{"formula": "orthorhombic calcium scandium oxide (Ca₃Sc₄O₈)", "sg": "Cmcm", "xc": "DFT-r2SCAN", "smallest principal value of ħω_p [eV]": 0.48, "ratio of the two largest principal plasma energies (smaller/larger)": 0.65, "flat-surface solar absorptance [%]": 55, "visible light transmission (VLT) at 10 nm film thickness [%]": 93, "plasmonic figure of merit −ε′/ε″ at 633 nm": 0.79, "reflectivity R(λ = 633 nm) [%]": 41}